Computed values

| crystal | symmetry | functional | remark | result |
|---|---|---|---|---|
| ZnMgO2 | No. 156 | WC | - | unit cell volume 47.89 Å³; number of formula units Z 1 |
| ordered TiSe0.5S1.5 | No. 164 | r2SCAN+rVV10 | - | unit cell volume 240.1 Å³; number of atoms in the cell 12 |
| V2ZrC | No. 63 | PBEsol | - | unit cell volume (Z = 4) 200.6 Å³ |
| Ni2ZrMg | No. 71 | r2SCAN+rVV10 | - | cell volume 118.6 Å³; number of formula units Z 2; volume per atom 14.82 Å³ |
| W2BaO6 | No. 12 | HSE06 | - | unit cell volume 271.4 Å³; number of formula units Z 2 |
| Ba5B4O10F2 | No. 15 | r²SCAN | - | unit cell volume (84 atoms) 1264 Å³ |
| ZnBeCd3SeTe4 | No. 21 | PBE | - | cell volume 1224 Å³; number of formula units Z 4 |
| YNi4P2 | P42/mnm | r²SCAN | - | volume of the unit cell (Z = 2) 177.9 Å³; volume per atom 12.71 Å³ |
| HfSiC2 | No. 156 | rev-vdW-DF2 | - | cell volume V 105.1 Å³; number of formula units Z 2 |
| Sn3RhNd | No. 107 | r²SCAN | - | unit cell volume 247.5 Å³; number of atoms in the cell 10 |
| Au6Pd2Cr | No. 12 | r²SCAN | not the ground state | volume of the unit cell 299.9 Å³; number of formula units Z 2 |
| ReMoSrNaO8 | No. 82 | HSE06 | - | cell volume 349.7 Å³; number of formula units Z 2 |
| PtLuLiGe | No. 216 | PBEsol | - | cell volume 259.1 Å³; number of atoms in the cell 16; volume per atom 16.19 Å³ |
| Al2NbNi | No. 123 | LDA | - | cell volume 55.28 Å³; number of atoms in the cell 4 |
| CoLa2O4 | No. 139 | PBE+U | - | cell volume 207.6 Å³; number of atoms in the cell 14 |
| NiAs-type nickel polonide | - | r²SCAN | - | unit-cell volume 80.75 Å³; number of formula units Z 2; volume per atom 20.19 Å³ |
| tantala (Ta2O5) | No. 139 | RPBE | - | unit cell volume 271.0 Å³; number of atoms in the cell 14; volume per atom 19.35 Å³ |
| BiLiCe | No. 216 | PBE | - | unit cell volume (12 atoms) 318.8 Å³ |
| Ga5In2As5Sb2 | No. 160 | optPBE-vdW | - | conventional cell volume (hexagonal axes) 1159 Å³; number of formula units Z 3 |
| PdLaSi | No. 194 | r²SCAN | - | unit cell volume (6 atoms) 135.2 Å³; volume per atom 22.54 Å³ |
| sulfur (S) | No. 15 | SevenNet-0+D3(BJ) (machine-learned potential) | - | cell volume (8 atoms) 209.6 Å³; volume per atom 26.20 Å³ |
| 3C-silicon carbide | - | PET-MAD-S 1.6+D3(BJ) (machine-learned potential) | - | unit cell volume (8 atoms) 81.89 Å³; volume per atom 10.24 Å³ |
| GST (Ge2Sb2Te5) | No. 8 | PBE | - | cell volume (18 atoms) 580.5 Å³ |
| dinickel germanide (Ni2Ge) | No. 194 | r²SCAN | - | conventional cell volume (Z = 2) 69.00 Å³ |
| Sn3IrY4 | No. 25 | r²SCAN | - | cell volume V (Z = 1) 208.8 Å³ |
| LuMo5 | P4/mmm | r²SCAN | - | unit cell volume (Z = 1) 101.8 Å³ |
| Nb3CuAu2Zn6 | Cmmm | BEEF-vdW | - | unit cell volume (Z = 2) 384.4 Å³ |
| Ra2Rh5B4 | Fmmm | r²SCAN | - | volume of the conventional unit cell (44 atoms) 685.1 Å³ |
| MnCsF5 | No. 26 | PBE+U | - | cell volume V (Z = 4) 516.3 Å³ |
| zirconium nitride iodide (ZrNI) | No. 164 | r2SCAN+rVV10 | - | unit cell volume 132.1 Å³; number of formula units Z 2; volume per atom 22.02 Å³ |
| magnesium telluride (MgTe) | No. 225 | r2SCAN+rVV10 | - | unit cell volume (Z = 4) 208.1 Å³ |
| AuBaO2 | No. 65 | r²SCAN | doubtful: two programs disagree under PBEsol | unit-cell volume 284.2 Å³; number of atoms in the cell 16 |